Computed values

AlPS4 in I-4 by SCAN (remark: doubtful) -> orientationally averaged effective hole mass (harmonic average) 1.025 m₀
chalcopyrite CuAlS2 in I-42d, +4.5% uniaxial strain along [100] by PBE+D3(BJ) -> orientationally averaged effective hole mass (harmonic average) 0.730 m₀; vs experimental value: unstrained CuAlS2 (I-42d): hole mass 1.1 m_e (single crystal, heavy holes, topmost valence band V1, from exciton translation mass 1.0-1.3, exciton reflectivity analysis)